Calculated properties

Formula	Symmetry	Theory	Result
Er8Os5Cu3	Pm-3m	DFT (r2SCAN)	unit cell volume (16 atoms) 305.4 Å³
NiFeP₆	Pna2₁, #33	DFT (r2SCAN)	unit cell volume 447.7 Å³; number of formula units Z 4
AlAg₂	P-62m, #189	r²SCAN+rVV10	unit cell volume (9 atoms) 146.0 Å³
SnAg₄Sc	F-43m, #216	DFT (PBEsol)	unit cell volume 455.5 Å³; number of formula units Z 4
GaLaN₂	P3₁21, #152	SOGGA	unit cell volume (12 atoms) 177.5 Å³
Rh2ZnPdBi8	I4/mmm	optB88-vdW	unit cell volume 672.5 Å³; number of atoms in the cell 24
C10H8N2S2	P21/c	rVV10	unit cell volume (Z = 2) 462.8 Å³
AlB₃P₂As₂	P3m1, #156	DFT (PBEsol)	unit cell volume (Z = 1) 114.9 Å³
Ba2PbSnO6	P4/mmm	SevenNet-l3i5 (machine-learned potential)	unit cell volume 156.4 Å³; number of formula units Z 1
Al₄Ti₂Zr	I4/mmm, #139	DFT (PBEsol)	unit cell volume (Z = 2) 236.6 Å³
Ni₆CoMn	Pmm2, #25	MACE-MPA-0 (machine-learned potential)	unit cell volume 89.30 Å³; number of atoms in the cell 8
Cd2SnSiP4	I-4	r²SCANh	unit cell volume 370.9 Å³; number of atoms in the cell 16
Hg	R-3m	PET-MAD-S 1.6 (machine-learned potential)	unit cell volume (hexagonal axes, 3 atoms) 80.65 Å³; volume per atom 26.88 Å³
ZnCd₂MgO₄	Pmm2, #25	PET-MAD-S 1.6+D3(BJ) (machine-learned potential)	unit cell volume 109.6 Å³; number of formula units Z 1; volume per atom 13.70 Å³
Al₄CuRh	Cmmm, #65	PET-OMat-S (machine-learned potential)	unit cell volume (Z = 2) 199.8 Å³
TiSrO₃	P4mm, #99	DFT-LDA	unit cell volume 57.61 Å³; number of atoms in the cell 5; volume per atom 11.52 Å³